Simulation summary

[r2SCAN+rVV10] CdSr₂Sb₂ (Cmc2₁): total magnetic moment = 0.00 μB per formula unit
[r²SCAN] Ir₄BaB₄ (P4₂/n): total magnetic moment = 0.00 μB per formula unit